Simulation summary

HSE06 with spin–orbit coupling gives electrons in CdGeAsP (space group Cc) a Seebeck coefficient at 300 K (doping 1e+18 per cm³) of -175 μV/K and a Seebeck coefficient at 300 K (doping 1e+19 per cm³) of -55 μV/K. HSE06 with spin–orbit coupling gives holes in the valence band of Be2Sn2AsP3 (space group C2) a Seebeck coefficient at 300 K (doping 1e+18 per cm³) of 380 μV/K, a Seebeck coefficient at 300 K (doping 1e+19 per cm³) of 203 μV/K, a Seebeck coefficient at 300 K (doping 1e+20 per cm³) of 97 μV/K and a Seebeck coefficient at 300 K (doping 1e+21 per cm³) of 38 μV/K. r2SCAN with spin–orbit coupling gives holes in the valence band of CdCON2H4Cl2 (space group P-1) (remark: The holes are so heavy that they may hop rather than move in bands, which the calculation assumes) a Seebeck coefficient at 300 K (doping 1e+18 per cm³) of 777 μV/K, a Seebeck coefficient at 300 K (doping 1e+19 per cm³) of 579 μV/K, a Seebeck coefficient at 300 K (doping 1e+20 per cm³) of 380 μV/K and a Seebeck coefficient at 300 K (doping 1e+21 per cm³) of 181 μV/K. HSE06 with spin–orbit coupling gives holes in the valence band of CaMg3(CO3)4 (space group R32) (remark: The holes are so heavy that they may hop rather than move in bands, which the calculation assumes) a Seebeck coefficient at 300 K (doping 1e+18 per cm³) of 792 μV/K, a Seebeck coefficient at 300 K (doping 1e+19 per cm³) of 593 μV/K, a Seebeck coefficient at 300 K (doping 1e+20 per cm³) of 394 μV/K and a Seebeck coefficient at 300 K (doping 1e+21 per cm³) of 188 μV/K. r2SCAN with spin–orbit coupling predicts that conduction electrons in CuAl2AsSe2 (space group I-4m2) has a Seebeck coefficient at 300 K (doping 1e+18 per cm³) of -306 μV/K, a Seebeck coefficient at 300 K (doping 1e+19 per cm³) of -134 μV/K and a Seebeck coefficient at 300 K (doping 1e+20 per cm³) of -54 μV/K. r2SCAN with spin–orbit coupling gives conduction electrons in orthorhombic strontium stannate (space group Pnma) a Seebeck coefficient at 300 K (doping 1e+18 per cm³) of -363 μV/K, a Seebeck coefficient at 300 K (doping 1e+19 per cm³) of -177 μV/K and a Seebeck coefficient at 300 K (doping 1e+20 per cm³) of -51 μV/K. r2SCAN with spin–orbit coupling gives holes in the valence band of silver bismuth sulfide (space group R-3m) (remark: The undoped crystal's own electrons and holes change the coefficient by 10 μV/K or more up to 10¹⁹ per cm³ at 600 K and up to 10²⁰ at 900 K, and the second set's often at heavier doping and lower temperature too. Those values hang on the gap, and on giving electrons and holes the same relaxation time. r2SCAN usually makes a gap too narrow. HSE06 gives these bands a gap of 0.67 eV) a Seebeck coefficient at 300 K (doping 1e+18 per cm³) of 582 μV/K, a Seebeck coefficient at 300 K (doping 1e+19 per cm³) of 386 μV/K, a Seebeck coefficient at 300 K (doping 1e+20 per cm³) of 205 μV/K and a Seebeck coefficient at 300 K (doping 1e+21 per cm³) of 75 μV/K. r2SCAN with spin–orbit coupling predicts that conduction electrons in Y4N2SeS2 (space group C2/m) has a Seebeck coefficient at 300 K (doping 1e+18 per cm³) of -561 μV/K, a Seebeck coefficient at 300 K (doping 1e+19 per cm³) of -364 μV/K, a Seebeck coefficient at 300 K (doping 1e+20 per cm³) of -177 μV/K and a Seebeck coefficient at 300 K (doping 1e+21 per cm³) of -30 μV/K. HSE06 with spin–orbit coupling predicts that holes in the valence band of SrSbF5 (space group Pbcm) has a Seebeck coefficient at 300 K (doping 1e+18 per cm³) of 640 μV/K, a Seebeck coefficient at 300 K (doping 1e+19 per cm³) of 442 μV/K, a Seebeck coefficient at 300 K (doping 1e+20 per cm³) of 247 μV/K and a Seebeck coefficient at 300 K (doping 1e+21 per cm³) of 78 μV/K. HSE06 with spin–orbit coupling predicts that holes in Mg3Hg2Se5 (space group I-4m2) has a Seebeck coefficient at 300 K (doping 1e+18 per cm³) of 516 μV/K, a Seebeck coefficient at 300 K (doping 1e+19 per cm³) of 323 μV/K, a Seebeck coefficient at 300 K (doping 1e+20 per cm³) of 158 μV/K and a Seebeck coefficient at 300 K (doping 1e+21 per cm³) of 43 μV/K. HSE06 with spin–orbit coupling gives conduction electrons in Mg3Hf2TiN6 (space group C2/m) a Seebeck coefficient at 300 K (doping 1e+18 per cm³) of -488 μV/K, a Seebeck coefficient at 300 K (doping 1e+19 per cm³) of -297 μV/K, a Seebeck coefficient at 300 K (doping 1e+20 per cm³) of -136 μV/K and a Seebeck coefficient at 300 K (doping 1e+21 per cm³) of -38 μV/K. HSE06 with spin–orbit coupling gives electrons in Li2PbO3 (space group C2/c) a Seebeck coefficient at 300 K (doping 1e+18 per cm³) of -377 μV/K, a Seebeck coefficient at 300 K (doping 1e+19 per cm³) of -189 μV/K and a Seebeck coefficient at 300 K (doping 1e+20 per cm³) of -57 μV/K.